DFT-PBEsol predicts that Al5PAs4 (space group Cm) has a unit cell volume of 448.0 Å³, a number of formula units Z of 2 and a volume per atom of 22.40 Å³.
DFT-PBEsol gives K2ZnF2Cl2 (space group I4/mmm) a volume of the unit cell (Z = 2) of 314.9 Å³ and a volume per atom of 22.49 Å³.
r2SCAN+U gives Fe5Ga2O10 (iron gallium oxide) (space group C2) a unit cell volume of 1465 Å³ and a number of formula units Z of 8.
DFT-PBEsol gives antifluorite magnesium silicide a volume of the conventional unit cell of 253.0 Å³, a number of formula units Z of 4 and a volume per atom of 21.08 Å³.
DFT (r2SCAN) gives TaMnSi2 (tantalum manganese silicide) (space group P21) a volume of the unit cell of 115.6 Å³ and a number of atoms in the cell of 8.
revTPSS gives 9R-BaRuO3 (space group R-3m) a unit-cell volume (hexagonal axes) of 616.5 Å³ and a number of atoms in the cell of 45.
DFT (r2SCAN) gives TiMn6Sn6 intermetallic (space group P6/mmm) a cell volume V of 241.4 Å³, a number of formula units Z of 1 and a volume per atom of 18.57 Å³.
DFT-PBEsol predicts that stannite Cu2HgGeS4 (space group I-42m) has a unit cell volume (16 atoms) of 312.0 Å³ and a volume per atom of 19.50 Å³.
DFT (r2SCAN) predicts that Bi3GaTe6 (bismuth gallium telluride) (space group P21/c) has a unit-cell volume (80 atoms) of 2902 Å³.
DFT (r2SCAN) predicts that Sc2SeO (space group R-3m) has a cell volume (hexagonal axes, 12 atoms) of 184.0 Å³.
AM05 predicts that cubic perovskite lead metastannate has a unit cell volume of 69.60 Å³, a number of atoms in the cell of 5 and a volume per atom of 13.92 Å³.
DFT (r2SCAN) gives Cs2La2Ti3O10 (cesium lanthanum titanium oxide) (space group I4/mmm) a unit cell volume of 496.4 Å³, a number of atoms in the cell of 34 and a volume per atom of 14.60 Å³.
LAK gives Hf3GeO8 (space group Cmmm) a unit-cell volume of 251.7 Å³ and a number of atoms in the cell of 24.
optB86b-vdW gives HgPtO (space group R3m) a cell volume (hexagonal axes, Z = 3) of 133.6 Å³ and a volume per atom of 14.84 Å³.
r2SCAN+rVV10 predicts that SnGe2Te3 (space group Immm) has a unit cell volume of 336.7 Å³ and a number of atoms in the cell of 12.
DFT (LDA) gives FeGa intermetallic (space group Pm-3m) a unit cell volume of 22.82 Å³ and a number of atoms in the cell of 2.
DFT-PBE predicts that BST50 (BaSrTi2O6) (space group Amm2) has a unit-cell volume (20 atoms) of 258.7 Å³ and a volume per atom of 12.93 Å³.
DFT (r2SCAN) gives hexagonal close-packed magnesium a unit cell volume (2 atoms) of 44.86 Å³.
hybrid DFT (HSE06) predicts that LiCu2TaSeS3 (space group Imm2) has a conventional cell volume (Z = 4) of 771.3 Å³.
SevenNet-0 (machine-learned potential) predicts that Mn2FeAl2B2 (manganese iron aluminum boride) (space group Cmmm) (remark: doubtful: it relaxed to a cell whose proportions differ from the given one's by over 8%) has a conventional cell volume (Z = 2) of 136.8 Å³.
DFT (r2SCAN) predicts that LuInF6 (lutetium indium fluoride) (space group Fm-3m) has a volume of the unit cell of 593.0 Å³, a number of formula units Z of 4 and a volume per atom of 18.53 Å³.
MACE-MPA-0+D3(BJ) (machine-learned potential) predicts that CdI2-type silicon disulfide has a volume of the unit cell (Z = 1) of 54.41 Å³.
r2SCAN+rVV10 predicts that BiBeCl5 (space group C2/m) has a unit-cell volume (Z = 4) of 739.5 Å³.
SOGGA gives Mg5TiAl2 intermetallic (space group C222) a unit-cell volume of 310.8 Å³ and a number of atoms in the cell of 16.
SevenNet-0+D3(BJ) (machine-learned potential) predicts that SnGeSi2O8 (space group Cmm2) has a unit-cell volume (24 atoms) of 224.7 Å³.
SCAN predicts that Ti3NbC2N2 (space group P4mm) has a conventional cell volume of 80.97 Å³ and a number of atoms in the cell of 8.
WC predicts that Ga2TeS (space group P4/mmm) has a cell volume of 87.14 Å³ and a number of formula units Z of 1.
SevenNet-0 (machine-learned potential) predicts that Cu2ZnIn2Se3S2 (space group Cm) has a volume of the unit cell of 471.7 Å³, a number of formula units Z of 2 and a volume per atom of 23.59 Å³.
MACE-MPA-0 (machine-learned potential) gives CuInSnTe4 (copper indium tin telluride) (space group Imma) a cell volume V (28 atoms) of 867.4 Å³.
DFT (r2SCAN) gives cesium hexafluoroniobate (CsNbF6) (space group R-3) a unit cell volume (hexagonal axes, 24 atoms) of 434.6 Å³.
optB86b-vdW predicts that alpha-TiAu has a cell volume V of 66.92 Å³ and a number of atoms in the cell of 4.
r2SCAN+D3(BJ)-ATM gives Ca4Cd4Si3Ge (space group I4mm) a volume of the conventional unit cell of 550.8 Å³ and a number of formula units Z of 2.